Computed values

Ca₂MgAu₂In₃ intermetallic in Cm, No. 8 by r2SCAN meta-GGA → average volume per atom 23.6 Å^3/atom
Cs₂NaTlSb₂ (cesium sodium thallium antimonide) in Ibam, No. 72 by HSE06 hybrid DFT → calculated smallest direct gap 0.76 eV, calculated band gap with SOC 0.47 eV, calculated direct band gap with SOC 0.57 eV
Rb₃CrCl₇ (rubidium chromium chloride) in P4/mbm, No. 127 by HSE06 hybrid DFT → calculated smallest direct gap 0.79 eV
Sc₆IrGa₂ intermetallic in Immm, No. 71 by r2SCAN meta-GGA → 3d-projected electron count per Sc site in the occupied bands 1.8, centroid of the occupied Sc 3d PDOS (E_F = 0) -1.32 eV, 5d-projected electron count per Ir site in the occupied bands 8.1, centroid of the occupied Ir 5d PDOS (E_F = 0) -2.76 eV, 4s-projected electron count per Ga site in the occupied bands 1.2, centroid of the occupied Ga 4s PDOS (E_F = 0) -6.42 eV
Ni₅RuZn₄ intermetallic in P4/mmm, No. 123 by r2SCAN meta-GGA → L* (CIELAB colour) 84, color coordinate a* -1, CIELAB b* 6, chroma in the CIE L*a*b* colour space 6
ordered Sr₀.₅Ca₀.₅Se₃ in P4̄, No. 81, constrained to the SrCaS₆ lattice by r2SCAN meta-GGA → average nearest-neighbour interatomic distance 2.539 Å, mean first-shell distance at the Se site 2.369 Å
Nb₂NiOsSn₂ intermetallic in I4̄2d, No. 122, Mössbauer hyperfine parameters of 119Sn by r2SCAN meta-GGA → Sn Mössbauer isomer shift with respect to CaSnO₃ or SnO₂ 1.43 mm/s, electric quadrupole splitting at the tin nucleus -0.18 mm/s, EFG V_zz (Sn) 1.95 ×10²¹ V/m², asymmetry parameter η of the Sn EFG tensor 0.86
non-crystalline tantalum gallium titanium niobium oxide (Ga/(Ta+Ga+Ti+Nb) = 0.19, Ti/(Ta+Ga+Ti+Nb) = 0.16, Nb/(Ta+Ga+Ti+Nb) = 0.07) by r²SCAN+rVV10 (remark: a learned potential made the glass; this method failed its lab check; its conductivities tend to be low) → κ_AF at 100 K 0.390 W/m·K, κ_AF at 150 K 0.528 W/m·K, κ_AF at 200 K 0.626 W/m·K, κ_AF at 250 K 0.699 W/m·K, κ_AF at 400 K 0.824 W/m·K, κ_AF at 500 K 0.866 W/m·K
CaGa4Se7 in Pmn21 by r²SCAN+rVV10 → incompressibility 24 GPa
Bi₅O₂S₅ in C2/m, No. 12 by r2SCAN meta-GGA → E_f -0.54 eV/atom
α-AgI₃O₈, chlorine at the oxygen position, 4c site (0.08, 0.25, 0.41), in equilibrium with the host's decomposition products by r²SCAN with HSE06 band edges → midgap formation energy 2.12 eV
AcSBr in P4/nmm, No. 129 by PET-MAD-S 1.6 (machine-learned potential) → incompressibility 53 GPa
Zr₆ON in R32, No. 155 by r2SCAN meta-GGA → superconducting pairing gap 0.33 meV, relative width of the superconducting gap distribution 48 %, London penetration length 120 nm, coherence length ξ 77 nm, electronic specific heat coefficient γ including electron-phonon enhancement 22 mJ/(K² mol of formula units), N(E_F) for both spins 0.76 per eV per atom
scandium(III) telluride (Sc₂Te₃) in R3̄, No. 148 by r²SCAN+rVV10 → m_e* in the ab plane 0.74 m₀, effective electron mass in the c direction 4.6 m₀
Y3MgAu3In2 in Amm2 by r2SCAN meta-GGA → bare plasma frequency ω_pl 3.59 eV, √⟨v_F²⟩ 4.81 ×10⁵ m/s, ρλ 19.9 ×10⁻¹⁶ Ω m², plasma frequency along the direction where it is lowest 2.29 eV, maximum Drude plasma frequency 5.28 eV, ρλ along the most favorable axis 9.34 ×10⁻¹⁶ Ω m²
Nb2VB6 in P6/mmm by r2SCAN meta-GGA → unscreened Drude plasma energy 5.30 eV, lowest bulk plasmon energy 22.82 eV, −ε′/ε″ (633 nm) 0.57, total solar absorptance of an opaque surface 32 %, daylight transmittance of a 10 nm film 29 %, absorptive part ε_2 of the interband dielectric function averaged from 800 to 2500 nm 51
beta-silicon nitride, germanium at the silicon position next to germanium at the silicon position by r2SCAN meta-GGA (remark: Ge_Si–Ge_Si(-4) has rearranged away from the named sites; Ge_Si–Ge_Si(-4) may not be converged; some electrons of Ge_Si–Ge_Si(-4) may be the host's own) → ε(2−/4−) − E_v 4.83 eV
Gd₄PdGa₁₂ intermetallic in Im3̄m, No. 229 by r2SCAN meta-GGA → E_f -0.63 eV/atom
rock-salt CaSe in Fm-3m, electrons by r²SCAN + SOC → Seebeck coefficient α for a doping density of 1e+18/cm³ at 900 K -639 μV/K, Seebeck coefficient α for a doping density of 1e+19/cm³ at 900 K -441 μV/K, Seebeck coefficient α for a doping density of 1e+20/cm³ at 900 K -248 μV/K, Seebeck coefficient α for a doping density of 1e+21/cm³ at 900 K -90 μV/K
ordered Sc₃.₅In₁.₅N in Cmmm, No. 65 by r2SCAN meta-GGA → unscreened Drude plasma energy 2.09 eV, smallest eigenvalue of the unscreened plasma frequency tensor 1.76 eV, lowest bulk plasmon energy 14.00 eV, total solar absorptance of an opaque surface 52 %, daylight transmittance of a 10 nm film 26 %, hyperbolic window width 0.00 eV
NbSi in P213 by SCAN → electronic DOS in a window of about ±0.4 eV centered on the Fermi energy 0.455 states/eV per atom
Ca₃Rh₂In₂ intermetallic in Pbcm, No. 57 by r2SCAN meta-GGA → average volume per atom 24.4 Å^3/atom
Nb₃CuB₃ (niobium copper boride) in Cmcm, No. 63 by r2SCAN meta-GGA → incompressibility 253 GPa
ScPt₂Au intermetallic in I4̄m2, No. 119 by r2SCAN meta-GGA → average Bader charge of Sc 1.72 e, average Bader charge of Pt -0.64 e, average Bader charge of Au -0.45 e
YTa₂Ga₄ intermetallic in I4/mmm, No. 139 by r2SCAN meta-GGA → mean Y Bader volume 15.4 Å³, mean Ta Bader volume 17.5 Å³, mean Ga Bader volume 18.5 Å³
K2Cu2PuTe4 in C2/m by r²SCAN+rVV10 → partial DOS of Cu 3d states at E_F per eV and Cu atom 0.17, partial DOS of Pu 6d states at E_F per eV and Pu atom 0.063, partial DOS of Pu 5f states at E_F per eV and Pu atom 3.09, partial DOS of Te 5s states at E_F per eV and Te atom 0.003, partial DOS of Te 5p states at E_F per eV and Te atom 0.20
HfMnRhIr intermetallic in F4̄3m, No. 216 by r2SCAN meta-GGA → incompressibility 202 GPa
lead sulfide (PbS) in Cmcm, No. 63, lead vacancy, defect formation energy minimized over growth conditions by r²SCAN+rVV10 with HSE06 band edges (remark: further charges may be stable) → midgap formation energy 0.41 eV
Na₆WP₄ (sodium tungsten phosphide) in P6₃mc, No. 186 by HSE06 + SOC → S_undoped(900 K) -76 μV/K
K3NaSn3Se8 in P4/nbm by r²SCAN+rVV10 → E_f -0.92 eV/atom
Nb₂VGa₂ intermetallic in P4/mbm, No. 127 by r2SCAN meta-GGA → unscreened Drude plasma energy 3.15 eV, smallest eigenvalue of the unscreened plasma frequency tensor 2.73 eV, lowest bulk plasmon energy 6.54 eV, total solar absorptance of an opaque surface 45 %, daylight transmittance of a 10 nm film 23 %, hyperbolic window width 0.00 eV
B2 ZnDy by r2SCAN meta-GGA → average volume per atom 22.3 Å^3/atom